DFT results

GeV2O4 [Fd-3m], start: HSE06; spin-polarised G0W0@HSE06; HSE06+G0W0 offset of the lowest empty d level above the conduction band minimum 0.96 eV